Computed values

[r2SCAN] Zn3Rh2Mg2 (C2/m, monoclinic): Drude plasma frequency = 4.31 eV, rms Fermi velocity ⟨v_F²⟩^(1/2) = 6.31 ×10⁵ m/s, product of electrical resistivity ρ and carrier mean free path λ = 17.9 ×10⁻¹⁶ Ω m², ħω_p,min = 3.71 eV, largest intraband plasma frequency = 4.98 eV, figure of merit ρλ along the optimal transport axis = 14.0 ×10⁻¹⁶ Ω m²
[r2SCAN] ZnCaSr (P4/mmm, tetragonal): Drude plasma frequency = 3.93 eV, rms Fermi velocity ⟨v_F²⟩^(1/2) = 5.14 ×10⁵ m/s, product of electrical resistivity ρ and carrier mean free path λ = 18.2 ×10⁻¹⁶ Ω m², ħω_p,min = 3.81 eV, figure of merit ρλ along the optimal transport axis = 17.4 ×10⁻¹⁶ Ω m²
[r2SCAN] RhTiSi (Pnma, orthorhombic): Drude plasma frequency = 2.65 eV, rms Fermi velocity ⟨v_F²⟩^(1/2) = 2.16 ×10⁵ m/s, product of electrical resistivity ρ and carrier mean free path λ = 15.8 ×10⁻¹⁶ Ω m², ħω_p,min = 2.23 eV, largest intraband plasma frequency = 2.99 eV, figure of merit ρλ along the optimal transport axis = 12.8 ×10⁻¹⁶ Ω m²
[r2SCAN] In2CuPd4Sr (R-3m, rhombohedral): Drude plasma frequency = 5.65 eV, rms Fermi velocity ⟨v_F²⟩^(1/2) = 7.23 ×10⁵ m/s, product of electrical resistivity ρ and carrier mean free path λ = 12.0 ×10⁻¹⁶ Ω m², ħω_p,min = 4.00 eV, largest intraband plasma frequency = 6.32 eV, figure of merit ρλ along the optimal transport axis = 9.59 ×10⁻¹⁶ Ω m²
[r2SCAN] PtPdMgSc (P4mm, tetragonal): Drude plasma frequency = 6.16 eV, rms Fermi velocity ⟨v_F²⟩^(1/2) = 7.78 ×10⁵ m/s, product of electrical resistivity ρ and carrier mean free path λ = 10.7 ×10⁻¹⁶ Ω m²
[r2SCAN] In2Ir3V (P4/mmm, tetragonal): Drude plasma frequency = 4.53 eV, rms Fermi velocity ⟨v_F²⟩^(1/2) = 4.85 ×10⁵ m/s, product of electrical resistivity ρ and carrier mean free path λ = 13.0 ×10⁻¹⁶ Ω m², ħω_p,min = 3.90 eV, largest intraband plasma frequency = 4.81 eV, figure of merit ρλ along the optimal transport axis = 11.3 ×10⁻¹⁶ Ω m²
[r2SCAN] AlPt2CeSi (P4/nmm, tetragonal): Drude plasma frequency = 3.54 eV, rms Fermi velocity ⟨v_F²⟩^(1/2) = 3.69 ×10⁵ m/s, product of electrical resistivity ρ and carrier mean free path λ = 15.7 ×10⁻¹⁶ Ω m², ħω_p,min = 2.56 eV, largest intraband plasma frequency = 3.94 eV, figure of merit ρλ along the optimal transport axis = 12.8 ×10⁻¹⁶ Ω m²
[r2SCAN] NiAg3Al6 (Pnnm): Drude plasma frequency = 4.99 eV, rms Fermi velocity ⟨v_F²⟩^(1/2) = 8.05 ×10⁵ m/s, product of electrical resistivity ρ and carrier mean free path λ = 17.0 ×10⁻¹⁶ Ω m², ħω_p,min = 4.22 eV, largest intraband plasma frequency = 5.80 eV, figure of merit ρλ along the optimal transport axis = 13.4 ×10⁻¹⁶ Ω m²
[r2SCAN] MnCrV (I4mm, tetragonal): Drude plasma frequency = 3.37 eV, rms Fermi velocity ⟨v_F²⟩^(1/2) = 4.89 ×10⁵ m/s, product of electrical resistivity ρ and carrier mean free path λ = 22.1 ×10⁻¹⁶ Ω m², ħω_p,min = 2.41 eV, largest intraband plasma frequency = 3.75 eV, figure of merit ρλ along the optimal transport axis = 17.7 ×10⁻¹⁶ Ω m²
[r2SCAN] Pd6MgCa (P4/mmm, tetragonal): Drude plasma frequency = 4.54 eV, rms Fermi velocity ⟨v_F²⟩^(1/2) = 3.95 ×10⁵ m/s, product of electrical resistivity ρ and carrier mean free path λ = 11.9 ×10⁻¹⁶ Ω m², ħω_p,min = 4.43 eV, largest intraband plasma frequency = 4.59 eV, figure of merit ρλ along the optimal transport axis = 11.5 ×10⁻¹⁶ Ω m²
[r2SCAN] YLaCa2 (P4mm, tetragonal): Drude plasma frequency = 1.96 eV, rms Fermi velocity ⟨v_F²⟩^(1/2) = 3.09 ×10⁵ m/s, product of electrical resistivity ρ and carrier mean free path λ = 41.3 ×10⁻¹⁶ Ω m², ħω_p,min = 1.43 eV, largest intraband plasma frequency = 2.18 eV, figure of merit ρλ along the optimal transport axis = 32.4 ×10⁻¹⁶ Ω m²
[r2SCAN+rVV10] Y4BCl6 (Pbam, orthorhombic): Drude plasma frequency = 1.58 eV, rms Fermi velocity ⟨v_F²⟩^(1/2) = 2.88 ×10⁵ m/s, product of electrical resistivity ρ and carrier mean free path λ = 59.0 ×10⁻¹⁶ Ω m², ħω_p,min = 0.56 eV, largest intraband plasma frequency = 2.61 eV, figure of merit ρλ along the optimal transport axis = 22.8 ×10⁻¹⁶ Ω m²